First-principles data

r2SCAN meta-GGA run on GaFe10KGe2As2 in Pm, monoclinic finished: total magnetic moment per formula unit = 26.58 μB
r2SCAN meta-GGA run on Al11Ni4Co5 in R-3m, rhombohedral finished: total magnetic moment per formula unit = 0.00 μB
SCAN run on L10 PtNi finished: total magnetic moment per formula unit = 1.28 μB
r2SCAN meta-GGA run on IrZrNd in Pnma, orthorhombic (remark: 4f moments left out) finished: total magnetic moment per formula unit = 0.00 μB
SOGGA11 run on EuAuAs in P63/mmc finished: total magnetic moment per formula unit = 6.98 μB
r2SCAN meta-GGA run on NaBTeO5 in C2/c, monoclinic finished: total magnetic moment per formula unit = 0.00 μB
r2SCAN+rVV10 run on TiFeTe2 in Pmna, orthorhombic finished: total magnetic moment per formula unit = 0.00 μB
HSE06 hybrid DFT run on La2ZnTiO6 in P21/c finished: total magnetic moment per formula unit = 0.00 μB
GGA-PBEsol run on MgNb2O6 in C2/m finished: total magnetic moment per formula unit = 0.00 μB
r2SCAN meta-GGA run on Ba2AsO4F in P4/nmm, tetragonal finished: total magnetic moment per formula unit = 0.00 μB
r2SCAN+rVV10 run on W2V2Se7Te in P3m1, trigonal (remark: another spin order may be lower) finished: total magnetic moment per formula unit = 1.94 μB
r2SCAN+rVV10 run on Pt2LaBa2 in P-3m1, trigonal finished: total magnetic moment per formula unit = 0.00 μB
r2SCAN meta-GGA run on Na5SnSb in R3m finished: total magnetic moment per formula unit = 0.00 μB
r2SCAN meta-GGA run on TaTiSr2O6 in I4/m, tetragonal finished: total magnetic moment per formula unit = 0.00 μB
GGA-PBEsol run on Co5W in P-62m, hexagonal finished: total magnetic moment per formula unit = 3.68 μB
r2SCAN meta-GGA run on Pa2AgTlN4 in P-3m1, trigonal finished: total magnetic moment per formula unit = 0.00 μB